{"formula": "mercury(II) orthoborate", "sg": "P-1", "xc": "r2SCAN+rVV10", "net magnetic moment [μB/formula unit]": 0.00}
{"formula": "K4As4O9", "sg": "Pm", "xc": "r²SCAN", "net magnetic moment [μB per formula unit]": 0.00}
{"formula": "Sr2MnSiF2", "sg": "P6_3/mmc", "xc": "r²SCAN", "magnetic moment [μB/formula unit]": 0.00}
{"formula": "Cd2ZnSe2S", "sg": "Cmc21", "xc": "HSE06+D3", "magnetic moment [μB per formula unit]": 0.00}